| crystal | space group | theory | result |
|---|---|---|---|
| YbPd2 | Fd-3m | r2SCAN-L | cell volume 442.7 Å³; number of formula units Z 8 |
| ordered Cs2.5K0.5Bi | P-6m2 | GGA-PBEsol | cell volume V 428.3 Å³; number of atoms in the cell 8 |
| NaSc2NbO6 | R3 | HSE | unit-cell volume (hexagonal axes) 361.8 Å³; number of atoms in the cell 30 |
| Sc3CrO6 | R-3 | vdW-DF-cx | unit cell volume (hexagonal axes, Z = 6) 674.4 Å³ |
| Ba2SmInTe5 | Cmc21 | rVV10 | volume of the conventional unit cell (36 atoms) 1360 Å³ |
| RbSr3ZnPAs2 | Pmm2 | mBEEF | conventional cell volume (8 atoms) 293.8 Å³ |
| B20 FeSi | - | MACE-MPA-0 (machine-learned potential) | conventional cell volume (8 atoms) 85.97 Å³ |
| LaCuSe | P4/nmm | r²SCAN | unit cell volume (Z = 2) 151.9 Å³ |
| Sc2CoGaGe | C2/m | r²SCAN | unit cell volume (20 atoms) 341.3 Å³ |
| ThRh3 | Pm-3m | r²SCAN | unit-cell volume (4 atoms) 69.04 Å³; volume per atom 17.26 Å³ |
| ThOs3B2 | P6/mmm | r²SCAN | cell volume V 82.62 Å³; number of atoms in the cell 6 |
| Ag2MgSiTe4 | I-4 | r2SCANh | volume of the unit cell (16 atoms) 499.2 Å³ |
| Pt2Cu | P63/mmc | TPSS | cell volume V 85.46 Å³; number of formula units Z 2 |
| NiIn2 | I4/mcm | r²SCAN | cell volume V (12 atoms) 222.3 Å³; volume per atom 18.52 Å³ |
| Ba3Y2O6 | Cmce | r²SCAN | unit cell volume (Z = 8) 1658 Å³; volume per atom 18.84 Å³ |
| V6CrRu | P4/mmm | PET-OMat-S (machine-learned potential) | unit cell volume (8 atoms) 104.9 Å³ |